DFT results

## WCrN2(100) (space group Amm2), terminated by a half layer of N, with W beneath
r²SCAN results
workfunction: 6.14 eV

## FeGe2 (space group I4/mcm), (101) surface
r²SCAN results
workfunction: 4.53 eV

## Th2YN2(01-12) (space group P-3m1)
r²SCAN results
workfunction: 2.59 eV